{"formula": "beta-Ga2O3", "sg": "C2/m", "case": "C on O's site next to Ti on Ga's site", "xc": "HSE", "metastable (4+/3+) defect level above the top of the valence band [eV]": 1.50, "metastable (4+/3+) defect level below the bottom of the conduction band [eV]": 2.68, "metastable (3+/2+) defect level above the top of the valence band [eV]": 2.38, "metastable (3+/2+) defect level below the bottom of the conduction band [eV]": 1.81, "metastable (2+/+) defect level above the top of the valence band [eV]": 1.60, "metastable (2+/+) defect level below the bottom of the conduction band [eV]": 2.59}
{"formula": "beta-Si3N4", "case": "Si-on-N antisite defect", "xc": "PBE0", "metastable (+/0) defect level above the top of the valence band [eV]": 4.06, "metastable (0/-) defect level above the top of the valence band [eV]": 3.18}
{"formula": "alpha-quartz SiO2", "sg": "P3221", "case": "Zr on Si's site next to interstitial Cu", "xc": "r²SCAN", "metastable (+/0) defect level above the top of the valence band [eV]": 5.09}
{"formula": "bixbyite In2O3", "sg": "#206", "case": "O-Mo pair (O_{i}–Mo_{In})", "xc": "HSE", "metastable (3+/2+) defect level above the top of the valence band [eV]": 1.46, "metastable (3+/2+) defect level below the bottom of the conduction band [eV]": 1.15, "metastable (2+/+) defect level above the top of the valence band [eV]": 0.89, "metastable (2+/+) defect level below the bottom of the conduction band [eV]": 1.71}
{"formula": "α-Al2O3", "sg": "R-3c", "case": "Cl on O's site next to Y on Al's site", "xc": "r²SCAN", "remark": "the host may rearrange around Cl_O–Y_Al(-1)", "metastable (0/-) defect level above the top of the valence band [eV]": 7.18}
{"formula": "monoclinic HfO2", "case": "N-Si pair (N_{i}–Si_{Hf})", "xc": "HSE", "metastable (0/-) defect level above the top of the valence band [eV]": 2.49, "metastable (0/-) defect level below the bottom of the conduction band [eV]": 3.20, "metastable (-/2-) defect level above the top of the valence band [eV]": 4.97, "metastable (-/2-) defect level below the bottom of the conduction band [eV]": 0.72}
{"formula": "ZrHfO4", "sg": "#7", "case": "vacancy-Ta pair (Vac_{Zr}–Ta_{Hf}), ordered alloy", "xc": "r²SCAN", "remark": "Ta_Hf–v_Zr can rearrange into a lower defect", "metastable (-/2-) defect level above the top of the valence band [eV]": 1.04, "metastable (2-/3-) defect level above the top of the valence band [eV]": 0.87}
{"formula": "HfSiO4", "sg": "#141", "case": "Si vacancy defect", "xc": "HSE", "remark": "v_Si(-4) may not be converged; v_Si can rearrange into a lower defect", "metastable (3-/4-) defect level above the top of the valence band [eV]": 2.88, "metastable (3-/4-) defect level below the bottom of the conduction band [eV]": 4.36}
{"formula": "monoclinic ZrO2", "sg": "P21/c", "case": "C on O's site next to F on O's site", "xc": "r²SCAN", "metastable (0/-) defect level above the top of the valence band [eV]": 1.73}
{"formula": "A-type La2O3", "case": "H-Ge pair (H_{i}–Ge_{La})", "xc": "r²SCAN", "metastable (2+/+) defect level above the top of the valence band [eV]": 3.07}
{"formula": "zinc-blende SiGe", "sg": "#216", "case": "F-vacancy pair (F_{i}–Vac_{Ge}), ordered alloy", "xc": "r²SCAN", "remark": "v_Ge–F_i(0) can rearrange into a lower defect; v_Ge–F_i can rearrange into a lower defect", "metastable (0/-) defect level above the top of the valence band [eV]": -0.04}
{"formula": "anatase TiO2", "sg": "#141", "case": "N-Al pair (N_{O}–Al_{Ti})", "xc": "r²SCAN", "remark": "Al_Ti–N_O(+6) may not be converged", "metastable (6+/5+) defect level above the top of the valence band [eV]": 1.79}